Computed values

- P3̄m1 La₂O₂S(0001) with a Fm3̄m YH₂(111) overlayer: r2SCAN+rVV10 (remark: this method failed a lab check: work of separation) work of separation 0.870 J/m²
- Cmce BaB₂Se₆(001) with a Pnma NdGaO₃(001) overlayer: r2SCAN+rVV10 work of separation 0.48 J/m², shortest distance across 2.60 Å, interface dipole -0.16 eV
- Pnma Sb₂S₃(101) with an I4₁md NbP(103) overlayer: r2SCAN+rVV10 (remark: this method failed a lab check: work of separation) work of separation 0.72 J/m²
- Pt(001)/CaF₂(110) (fluorite type) interface: r2SCAN+rVV10 (remark: this method failed a lab check: a work of adhesion's change between two substrates) work of separation 0.640 J/m², work of adhesion (at most twice the metal's surface energy) 0.639 J/m², contact angle 138 degrees
- I4/mcm SrS₂(112) with a Fm3̄m MgO(100) overlayer: r2SCAN+rVV10 work of separation 0.658 J/m², shortest distance across 2.54 Å, interface dipole -0.581 eV
- I41/amd Mg2NF(001) on Pa-3 ZnSe2(100): r2SCAN+rVV10 work of separation 0.512 J/m², shortest distance across 2.03 Å, interface dipole -1.28 eV
- Pnma SrHfO₃(010) with a Fm3̄m Rh(100) overlayer: r2SCAN+rVV10 (remark: this method failed a lab check: work of separation) work of separation 1.82 J/m²
- Fm-3m Ag(110) on Pnma LaRhO3(100), fit 2: r2SCAN+rVV10 (remark: this method failed a lab check: work of separation) work of separation 1.39 J/m²
- P-3m1 La2O3(0001) on R-3m MgCN2(01-12): r2SCAN+rVV10 work of separation 0.87 J/m², shortest distance across 2.08 Å, interface dipole -0.65 eV
- P2₁/c MoO₂(101̄) with a P6₃/mmc Pt₂Si₃(0001) overlayer: r2SCAN+rVV10 work of separation 2.27 J/m², shortest distance across 1.66 Å, contact potential -0.497 eV
- R-3m RbErO2(10-14) on I41/amd ThCl4(100): r2SCAN+rVV10 work of separation 0.16 J/m², shortest distance across 3.14 Å, interface dipole -0.76 eV
- Pca2₁ ZrO₂(110) with a Fm3̄m CoSi₂(110) overlayer: r2SCAN+rVV10 (remark: this method failed a lab check: work of separation) work of separation 1.81 J/m²
- I4̄2d CuPN₂(101) with a P4/nmm BaHfN₂(001) overlayer: r2SCAN+rVV10 work of separation 1.72 J/m², shortest distance across 1.84 Å, interface dipole -3.50 eV
- Amm2 BaTiO₃(010) with a R3̄m KHoS₂(101̄4) overlayer: r2SCAN+rVV10 work of separation 0.80 J/m², shortest distance across 2.21 Å, interface dipole 0.49 eV
- Ta(110)/Mg-terminated MgB₂(0001) (aluminium diboride type) interface: r2SCAN+rVV10 (remark: this method failed its lab check) work of separation 3.25 J/m², work of adhesion (at most twice the metal's surface energy) 3.25 J/m², contact angle 82 degrees
- P63/mmc V2AlC(0001) on F-43m ScNiSb(110): r2SCAN+rVV10 (remark: this method failed a lab check: work of separation) work of separation 3.59 J/m²